According to r²SCAN, AuScSr [P4/nmm] has a real part of the dielectric function at 633 nm of -1.4 and an ε_2 at 633 nm of 14.